Simulation summary

Crystal & Space group & System & Theory & Averaged surface energy E$_{surf}$ [J m-2] & Average of the principal surface stresses (mean of both faces, tension positive) [N/m] \\
\hline
MnFe3B4 & Pmm2 & (001) surface, ending in Fe over B, B, Fe and Mn and, on the other side, ending in Fe over B, B and Mn & DFT-r2SCAN & 2.52 & 2.6 \\
Sr6Pd2Au & P-31m & (0001) surface, ending in 3 Sr over 2 Pd and, on the other side, ending in Au over 3 Sr & DFT-r2SCAN & 0.47 & -0.2 \\
CuMg$_{4}$La(10-10) surface & P-62m & top layer Mg, then Mg and Mg and, on the other side, top layer LaMg$_{2}$Cu, then Mg & DFT-r2SCAN & 0.99 & 0.6 \\
SrGa3(BO3)4 & R32 & (10-11) surface, ending in O over O and B and, on the other side, ending in O over O and Ga & DFT-r2SCAN & 0.63 & 2.9 \\